## W$_2$MoReS$_8$ (space group P-6m2, no. 187)
rev-vdW-DF2 results
unit cell volume (Z = 1): 214.7 Å³
volume per atom: 17.89 Å³